RbKMoS4 in P21/m was studied in r²SCAN+rVV10, where its energy spacing of the two uppermost valence bands equals 0.00 eV. RbKSiSeS2 in C2/m was studied in r²SCAN+rVV10 shifted to the HSE06 gap, where its n(0) equals 1.95, its electronic part of the relative permittivity (εel) equals 3.79, its refractive index n (λ = 589 nm) equals 2.00, its double refraction at long wavelengths equals 0.133, its 589 nm birefringence equals 0.159 and its V-number equals 22. Within r²SCAN, rhombohedral Y8CAs3Se4 in R-3m is found to have a plasma energy ħω_p of 3.87 eV, a square root of the mean-square Fermi velocity of 6.45 ×10⁵ m/s, an electrical resistivity times electron MFP of 22.1 ×10⁻¹⁶ Ω m², a minimum plasma energy ħω_p of 3.58 eV, a largest principal plasma frequency of 4.00 eV and a ρλ product along the best axis of 20.8 ×10⁻¹⁶ Ω m². Within r²SCAN, tetragonal Ba2Pd5Sb in I4mm is found to have an absorptive part ε2 of the interband dielectric function averaged from 800 to 2500 nm of 14. Within r²SCAN, kesterite Cu2ZnSnSe4 in I-4 is found to have a K/G of 2.39, a compressional wave velocity of 4.21 km/s, a shear wave velocity of 2.18 km/s, a Debye sound velocity vD of 2.44 km/s, a Debye temperature of 255 K and a minimum lattice thermal conductivity κ_min of 0.59 W/m-K. Within r²SCAN+U+rVV10 shifted to the HSE06 gap, monoclinic CrSbBr6 in C2 is found to have a refractive index n for 589 nm light polarised almost normal to the a–b plane of 2.36, a principal refractive index at 589 nm (30° from b) of 2.47 and a RI at 589 nm (vibration direction 31° from a) of 2.47. orthorhombic Lu2Cu2O5 in Pna21 was studied in r²SCAN+U, where its enthalpy of formation equals -2.53 eV/atom. Y4Pd12In in Im-3m was studied in r²SCAN, where its bulk modulus K equals 134 GPa. Within GGA-PBEsol, KHgS in C2/m is found to have an enthalpy of formation of -0.68 eV/atom. Within r²SCAN+U, triclinic ThU8O18 in P-1 is found to have a thorium electric field gradient (Vzz) of 11.9 ×10²¹ V/m², a η of the EFG at Th of 0.66, a Th NQCC (absolute value) of 897 MHz and a highest zero-field quadrupole resonance frequency of the Th nuclei of 251 MHz. Within r²SCAN, Ca2Co3As4 in P-4m2 (remark: metallic, and in good metals electrons carry most of the heat) is found to have a K/G of 1.62, a compressional wave velocity of 5.28 km/s, a shear wave velocity of 3.07 km/s, a Debye sound velocity vD of 3.41 km/s, a Debye temperature of 391 K and a minimum lattice thermal conductivity κ_min of 0.94 W/m-K. hexagonal Sc2RhAl3 in P63/mmc was studied in r²SCAN, where its plasma energy ħω_p equals 2.16 eV, its square root of the mean-square Fermi velocity equals 3.41 ×10⁵ m/s, its electrical resistivity times electron MFP equals 39.1 ×10⁻¹⁶ Ω m², its minimum plasma energy ħω_p equals 1.59 eV, its largest principal plasma frequency equals 2.99 eV and its ρλ product along the best axis equals 21.4 ×10⁻¹⁶ Ω m². monoclinic manganese bismuth telluride in C2/m was studied in r²SCAN+rVV10, where its calculated logarithmic volume derivative of the minimum direct bandgap equals 1.53 eV, its normalized volume derivative of the magnetic moment, (V/M)(dM/dV) equals 0.08 and its bulk modulus (K) equals 30.5 GPa. Within r²SCAN, orthorhombic Rb2Bi(IO3)5 in Aem2 is found to have a bulk modulus K of 29 GPa. Within r²SCAN, the (001) surface of NaCuB3Se in I4/mmm (remark: may be polar) is found to have a surface formation energy of 1.26 J m-2. Within r²SCAN, rhombohedral ScNi3Al9 in R32 is found to have a second-order elastic constant C11 of 237 GPa, a second-order elastic constant C12 of 63.8 GPa, a second-order elastic constant C13 of 50.7 GPa, a second-order elastic constant C33 of 246 GPa, a second-order elastic constant C44 of 84.3 GPa and a second-order elastic constant C14 of 0.2 GPa. Within r²SCAN + SOC, LaAuSb2 in P4/nmm (remark: The undoped crystal's own electrons and holes change the coefficient by 10 μV/K or more up to 10²¹ per cm³ at 300 K, up to 10²¹ at 600 K and up to 10²¹ at 900 K, and the second set's often at heavier doping and lower temperature too. Those values, of which some even have their sign reversed, hang on the overlap, and on giving electrons and holes the same relaxation time. r2SCAN can close a real gap. HSE06 gives these bands no gap) is found to have a σ/τ at zero doping and T = 300 K of 370 ×10¹⁸ per Ω m s, a σ/τ at zero doping and T = 600 K of 360 ×10¹⁸ per Ω m s and a σ/τ at zero doping and T = 900 K of 350 ×10¹⁸ per Ω m s. tetragonal ordered Hf3In0.8Al0.2 in P4/mmm was studied in r²SCAN, where its imaginary dielectric function ε2 (interband only) at 0.5 eV equals 57, its imaginary dielectric function ε2 (interband only) at 0.75 eV equals 56, its imaginary dielectric function ε2 (interband only) at 1 eV equals 56, its imaginary dielectric function ε2 (interband only) at 1.25 eV equals 43, its imaginary dielectric function ε2 (interband only) at 1.5 eV equals 31 and its imaginary dielectric function ε2 (interband only) at 2 eV equals 22. Cl substituting for Se (next to 2 Hf and 1 Te) in a sheet of HfTeSe4 (1 in 24) was studied in HSE, where its work function Φ equals 4.66 eV. The Se_{Al} defect in tetragonal AgAl3As2Se2 in P-4m2 (Wyckoff position 1d (0, 0, 0.5)) was studied in r²SCAN with HSE06 band edges, where its (0/+) CTL above the VBM equals 0.92 eV, its donor ionization energy (0/+) equals 1.15 eV, its acceptor ionization energy (-/0) equals 1.12 eV and its (-/0) CTL below the CBM equals 0.94 eV. monoclinic AgPuO(PO4) in C2/c was studied in r²SCAN+U, where its energy above the convex hull equals 40 meV atom⁻¹ and its density equals 6.38 g/cm3. tetragonal Sc2RuCu in P4/mmm was studied in r²SCAN, where its ratio of absorption cross-section to particle volume for a small sphere suspended in water at wavelengths of 400 to 700 nm equals 18 μm²/μm³ and its ratio of absorption cross-section to particle volume for a small sphere suspended in water at wavelengths of 700 to 1350 nm equals 6.2 μm²/μm³. Within r²SCAN, tetragonal Y4HfIn5 in P4/mmm (remark: elastically unstable) is found to have a second-order elastic constant C11 of 61.9 GPa, a second-order elastic constant C12 of 78.6 GPa, a second-order elastic constant C13 of 58.6 GPa, a second-order elastic constant C33 of 81.5 GPa, a second-order elastic constant C44 of 47.7 GPa and a second-order elastic constant C66 of 49.7 GPa. Within r²SCAN+rVV10, C6H8N2O6 in C2/c is found to have a nitrogen electric field gradient (Vzz) of -9.57 ×10²¹ V/m², a η of the EFG at N of 0.41, a N NQCC (absolute value) of 4.73 MHz and a highest zero-field quadrupole resonance frequency of the N nuclei of 4.03 MHz.